Calculated properties

Crystal & Symmetry & Functional & Remark & Magnetic moment [μB/formula unit] \\
\hline
Fe5Ga & C2/m & r2SCAN meta-GGA & - & 12.55 \\
Nb$_{3}$Ti$_{4}$ & P2$_{1}$/m, No. 11 & r2SCAN meta-GGA & - & 0.00 \\
Ga$_{2}$Zn$_{3}$IrNi$_{6}$C & Pmmm, No. 47 & r2SCAN meta-GGA & - & 0.00 \\
ZrAl3-type Pd$_{3}$Mn & - & r2SCAN meta-GGA & - & 0.00 \\
Al$_{4}$Pt$_{2}$Ir$_{4}$NbTa$_{5}$Sb$_{2}$ & Amm2, No. 38 & r2SCAN meta-GGA & - & 0.00 \\
UAuTe & Pnma, No. 62 & r2SCAN meta-GGA & - & 3.0 \\
Al$_{2}$Zr$_{4}$CaC$_{3}$ & P$\bar{3}$m1, No. 164 & r2SCAN meta-GGA & - & 0.00 \\
VCrO$_{3}$ & R3c, No. 161 & HSEsol & other calculations of this phase find no net moment & 1.0 \\
Rh$_{2}$RbAs$_{2}$ & I4/mmm, No. 139 & r2SCAN meta-GGA & - & 0.00 \\
Ca2YAcNi8 & R3m & r2SCAN meta-GGA & - & 0.62 \\
Ti$_{3}$Ga$_{3}$La$_{5}$O$_{18}$ & C2/m, No. 12 & HSE06 hybrid DFT & - & 0.00 \\
WCr$_{3}$O$_{8}$ & Immm, No. 71 & r²SCAN+U & - & 8.00 \\
Cs2CoO3 & Cmcm & r²SCAN+U & - & 0.00 \\
TiVO4 & P212121 & HSE06 hybrid DFT & - & 1.00 \\
MnSO4 & Cmcm & r2SCAN meta-GGA & other calculations of this phase find no net moment & 5.00 \\
Ga$_{2}$Ti$_{6}$C & Fm$\bar{3}$m, No. 225 & DFT (PBEsol) & - & 1.88 \\